Calculated properties

1. CaPb₃Te₄ in R3̄m: r²SCAN+rVV10 unit cell volume (hexagonal axes, Z = 3) 811.0 Å³
2. β-lithium aluminide in Fd3̄m: vdW-DF-cx unit cell volume (Z = 8) 257.6 Å³, volume per atom 16.10 Å³